compound & symmetry & functional & result \\
\hline
W$_2$Ba$_3$O$_9$ & R$\bar{3}$m & LDA & conventional cell volume (hexagonal axes) 569.0 Å³; number of formula units Z 3 \\
Cu$_2$AuAgCa$_2$Si$_4$ & C222 & mBEEF & unit cell volume (Z = 2) 349.4 Å³ \\
PdY$_3$ & Pnma & r²SCAN+rVV10 & volume of the conventional unit cell 445.9 Å³; number of atoms in the cell 16; volume per atom 27.87 Å³ \\
ZnSbAsO$_6$ & P4$_2$nm & r²SCAN+rVV10 & unit cell volume 185.8 Å³; number of formula units Z 2 \\
MgNi3C & Pm-3m & r²SCAN & unit cell volume 54.15 Å³; number of atoms in the cell 5; volume per atom 10.83 Å³ \\
Nb3Ge2 & P4/mbm & PET-OMat-S (machine-learned potential) & volume of the conventional unit cell 170.2 Å³; number of formula units Z 2 \\
NbS$_2$ & Cm & rVV10 & volume of the unit cell (Z = 2) 120.1 Å³; volume per atom 20.02 Å³ \\
In$_2$IrBa & Cmcm & LDA & volume of the unit cell (16 atoms) 389.7 Å³ \\
KYC$_2$N$_4$ & R$\bar{3}$m & r²SCAN & cell volume V (hexagonal axes, Z = 3) 381.1 Å³; volume per atom 15.88 Å³ \\
CuY & Pm$\bar{3}$m & MS2 & unit-cell volume 41.22 Å³; number of atoms in the cell 2 \\
wurtzite BeTe & P6$_3$mc & SCAN+rVV10 & cell volume V 89.28 Å³; number of formula units Z 2 \\
cubic Sr$_2$Si & Fm$\bar{3}$m & r²SCAN & volume of the unit cell 444.3 Å³; number of atoms in the cell 12; volume per atom 37.03 Å³ \\
CsSrAs & P4/nmm & r²SCAN & volume of the unit cell (6 atoms) 250.0 Å³ \\
InLi$_2$Cl$_3$ & Immm & optB86b-vdW & unit cell volume 265.1 Å³; number of atoms in the cell 12 \\
WSeS & C2/m & r²SCAN+D3(BJ) & unit-cell volume 230.7 Å³; number of formula units Z 4 \\
InSc$_7$N$_8$ & C2/m & PET-OMAD-S (machine-learned potential) & unit-cell volume 362.1 Å³; number of formula units Z 2; volume per atom 11.32 Å³ \\
TaSbO$_5$ & Pmma & PBEsol & cell volume V 193.2 Å³; number of formula units Z 2; volume per atom 13.80 Å³ \\
Al$_3$Pd$_2$La & P6/mmm & PBE & volume of the unit cell (Z = 1) 113.7 Å³ \\
GaPt$_2$Dy & Pnma & PBE & unit cell volume (16 atoms) 296.0 Å³ \\
rhombohedral TiF$_3$ & R$\bar{3}$c & r²SCAN & unit-cell volume (hexagonal axes) 345.4 Å³; number of formula units Z 6; volume per atom 14.39 Å³ \\
CoUGe & Pnma & r²SCAN & unit cell volume 211.6 Å³; number of atoms in the cell 12 \\
BaLa8CoSi6O26 & P3 & r²SCAN & conventional cell volume 579.6 Å³; number of atoms in the cell 42 \\
MoS3 & P4/ncc & rev-vdW-DF2 & unit cell volume (Z = 4) 385.0 Å³ \\
LaLuAl2O6 & I-42m & SevenNet-l3i5 (machine-learned potential) & unit cell volume (Z = 2) 211.5 Å³ \\